Calculated properties

HSEsol predicts that BaLa2O4 [P1] has a magnetic moment of 0.00 μB per formula unit. OFR2 gives AlNi7 [No. 225] a magnetic moment of 3.06 μB/formula unit. r²SCAN gives PtLaSr2 [No. 129] a total spin moment per formula unit of 0.00 μB. r2SCAN+rVV10 gives Th2Sb3Se [No. 99] a magnetic moment of 0.00 μB/formula unit. r²SCAN predicts that KB5C [No. 99] has a net magnetic moment of 0.00 μB per formula unit. r2SCAN+rVV10 gives CuCsTeSe2 [No. 15] a magnetic moment per formula unit of 0.00 μB. r2SCANh predicts that metaboric acid [No. 1] has a net moment per formula unit of 0.00 μB. r²SCAN gives GaTi3C2 MAX phase a net magnetic moment of 0.00 μB/formula unit.